Computed values

C6H4N2O2S3 in P21/c was studied in r²SCAN+rVV10 shifted to the HSE06 gap, where its refractive index in the long-wavelength limit equals 1.88, its high-frequency relative permittivity equals 3.52, its index of refraction at 589 nm equals 1.93, its Δn (long-wavelength limit) equals 0.214, its Δn at 589 nm equals 0.243 and its Abbe coefficient equals 20.
Cl6 H4 N1 Sb1 in C2/c was studied in r²SCAN+rVV10 shifted to the HSE06 gap, where its refractive index in the long-wavelength limit equals 1.84, its high-frequency relative permittivity equals 3.38, its index of refraction at 589 nm equals 1.89, its Δn (long-wavelength limit) equals 0.022, its Δn at 589 nm equals 0.030 and its Abbe coefficient equals 20.
Within r²SCAN shifted to the HSE06 gap, TaMnIrGa in F-43m is found to have a refractive index in the long-wavelength limit of 4.33, a high-frequency relative permittivity of 18.8, an index of refraction at 589 nm of 5.15, a photon energy at which the direct absorption coefficient reaches 1 μm⁻¹ of 1.90 eV, a theoretical offset of the absorption onset above the band gap of 0.99 eV and a photon energy at which the direct absorption coefficient reaches 10 μm⁻¹ of 2.39 eV.
Within r²SCAN shifted to the HSE06 gap, Li2CrO4·2H2O in P212121 is found to have a refractive index in the long-wavelength limit of 1.81, a high-frequency relative permittivity of 3.26, an index of refraction at 589 nm of 1.86, a Δn (long-wavelength limit) of 0.042, a Δn at 589 nm of 0.044 and an Abbe coefficient of 20.
Within r²SCAN+rVV10 shifted to the HSE06 gap, cesium silver magnesium chloride (Cs3AgMg2Cl8) in P-3m1 is found to have a refractive index in the long-wavelength limit of 1.64, a high-frequency relative permittivity of 2.69, an index of refraction at 589 nm of 1.66, a Δn (long-wavelength limit) of 0.025, a Δn at 589 nm of 0.027 and an Abbe coefficient of 49.
AgInGa4Te8 in C2 was studied in r²SCAN+rVV10 shifted to the HSE06 gap, where its refractive index in the long-wavelength limit equals 3.07, its high-frequency relative permittivity equals 9.42, its index of refraction at 589 nm equals 3.81, its Δn (long-wavelength limit) equals 0.039, its Δn at 589 nm equals 0.110 and its photon energy at which the direct absorption coefficient reaches 1 μm⁻¹ equals 1.65 eV.
Eu1 Mg1 O6 Si2 in C2/c was studied in r²SCAN shifted to the HSE06 gap, where its refractive index in the long-wavelength limit equals 1.70, its high-frequency relative permittivity equals 2.88, its index of refraction at 589 nm equals 1.72, its Δn (long-wavelength limit) equals 0.024, its Δn at 589 nm equals 0.025 and its Abbe coefficient equals 45.
lithium strontium neptunium chloride (Li2SrNpCl8) in P2/m was studied in r²SCAN+rVV10 shifted to the HSE06 gap, where its refractive index in the long-wavelength limit equals 1.72, its high-frequency relative permittivity equals 2.96, its index of refraction at 589 nm equals 1.75, its Δn (long-wavelength limit) equals 0.058, its Δn at 589 nm equals 0.065 and its Abbe coefficient equals 33.
RhSbS in Pca21 was studied in r²SCAN shifted to the HSE06 gap, where its refractive index in the long-wavelength limit equals 3.93, its high-frequency relative permittivity equals 15.4, its index of refraction at 589 nm equals 5.24, its Δn (long-wavelength limit) equals 0.016, its Δn at 589 nm equals 0.036 and its photon energy at which the direct absorption coefficient reaches 1 μm⁻¹ equals 1.85 eV.
rubidium thallium oxide (RbTlO2) in R-3m was studied in r²SCAN shifted to the HSE06 gap, where its refractive index in the long-wavelength limit equals 2.13, its high-frequency relative permittivity equals 4.54, its index of refraction at 589 nm equals 2.27, its Δn (long-wavelength limit) equals 0.134, its Δn at 589 nm equals 0.147 and its photon energy at which the direct absorption coefficient reaches 1 μm⁻¹ equals 2.57 eV.
Br1 Ca1 Cl2 Rb1 in P4/mmm was studied in r²SCAN+rVV10 shifted to the HSE06 gap, where its refractive index in the long-wavelength limit equals 1.65, its high-frequency relative permittivity equals 2.73, its index of refraction at 589 nm equals 1.68, its Δn (long-wavelength limit) equals 0.012, its Δn at 589 nm equals 0.014 and its Abbe coefficient equals 41.
C2H2BrN3Zn in P21/c was studied in r²SCAN+rVV10 shifted to the HSE06 gap, where its refractive index in the long-wavelength limit equals 1.70, its high-frequency relative permittivity equals 2.89, its index of refraction at 589 nm equals 1.72, its Δn (long-wavelength limit) equals 0.113, its Δn at 589 nm equals 0.118 and its Abbe coefficient equals 40.
Be4B6O12Se in I-43m was studied in r²SCAN shifted to the HSE06 gap, where its refractive index in the long-wavelength limit equals 1.76, its high-frequency relative permittivity equals 3.08, its index of refraction at 589 nm equals 1.77, its Abbe coefficient equals 73, its photon energy at which the direct absorption coefficient reaches 1 μm⁻¹ equals 8.51 eV and its theoretical offset of the absorption onset above the band gap equals 0.02 eV.
Within r²SCAN shifted to the HSE06 gap, Bi2 Br1 In1 O4 in P4/mmm is found to have a refractive index in the long-wavelength limit of 2.29, a high-frequency relative permittivity of 5.24, an index of refraction at 589 nm of 2.38, a Δn (long-wavelength limit) of 0.081, a Δn at 589 nm of 0.085 and a photon energy at which the direct absorption coefficient reaches 1 μm⁻¹ of 3.18 eV.
Within r²SCAN shifted to the HSE06 gap + spin-orbit coupling, potassium actinium bismuth oxide (K4Ac3BiO8) in R-3m is found to have a refractive index in the long-wavelength limit of 1.98, a high-frequency relative permittivity of 3.90, an index of refraction at 589 nm of 2.05, a Δn (long-wavelength limit) of 0.126, a Δn at 589 nm of 0.147 and an Abbe coefficient of 18.
At1 Br3 Cs4 in Cmmm was studied in r²SCAN+rVV10 shifted to the HSE06 gap, where its refractive index in the long-wavelength limit equals 1.67, its high-frequency relative permittivity equals 2.78, its index of refraction at 589 nm equals 1.70, its Δn (long-wavelength limit) equals 0.002, its Δn at 589 nm equals 0.002 and its Abbe coefficient equals 30.
Within r²SCAN+U shifted to the HSE06 gap, strontium gadolinium cobalt oxide (SrGdCoO4) in I4mm is found to have a refractive index in the long-wavelength limit of 2.21, a high-frequency relative permittivity of 4.90, an index of refraction at 589 nm of 2.31, a Δn (long-wavelength limit) of 0.054, a Δn at 589 nm of 0.042 and an Abbe coefficient of 15.
Within r²SCAN shifted to the HSE06 gap, α′-AlH3 is found to have a refractive index in the long-wavelength limit of 1.86, a high-frequency relative permittivity of 3.44, an index of refraction at 589 nm of 1.90, a Δn (long-wavelength limit) of 0.007, a Δn at 589 nm of 0.007 and an Abbe coefficient of 26.
C15H10BrClO3 in P-1 was studied in r²SCAN+rVV10 shifted to the HSE06 gap, where its refractive index in the long-wavelength limit equals 1.79, its high-frequency relative permittivity equals 3.21, its index of refraction at 589 nm equals 1.84, its Δn (long-wavelength limit) equals 0.302, its Δn at 589 nm equals 0.348 and its Abbe coefficient equals 21.
Within r²SCAN shifted to the HSE06 gap, mercury chromium oxide (HgCrO4) in P21/c is found to have a refractive index in the long-wavelength limit of 2.25, a high-frequency relative permittivity of 5.08, an index of refraction at 589 nm of 2.39, a Δn (long-wavelength limit) of 0.115, a Δn at 589 nm of 0.143 and an Abbe coefficient of 12.
cobalt aluminum oxide (CoAl3O6) in R3 was studied in r²SCAN+U shifted to the HSE06 gap, where its refractive index in the long-wavelength limit equals 1.93, its high-frequency relative permittivity equals 3.72, its index of refraction at 589 nm equals 1.97, its Δn (long-wavelength limit) equals 0.005, its Δn at 589 nm equals 0.006 and its Abbe coefficient equals 31.
Within r²SCAN+U shifted to the HSE06 gap, Mo1 O11 P3 Si1 in R-3c is found to have a refractive index in the long-wavelength limit of 1.68, a high-frequency relative permittivity of 2.81, an index of refraction at 589 nm of 1.69, a Δn (long-wavelength limit) of 0.003, a Δn at 589 nm of 0.003 and an Abbe coefficient of 50.
CdCN3H6Br3 in C2/c was studied in r²SCAN+rVV10 shifted to the HSE06 gap, where its refractive index in the long-wavelength limit equals 1.79, its high-frequency relative permittivity equals 3.19, its index of refraction at 589 nm equals 1.82, its Δn (long-wavelength limit) equals 0.107, its Δn at 589 nm equals 0.113 and its Abbe coefficient equals 30.
Nd3CuGeS7 in P63 was studied in r²SCAN shifted to the HSE06 gap, where its refractive index in the long-wavelength limit equals 2.59, its high-frequency relative permittivity equals 6.69, its index of refraction at 589 nm equals 2.75, its Δn (long-wavelength limit) equals 0.079, its Δn at 589 nm equals 0.109 and its Abbe coefficient equals 12.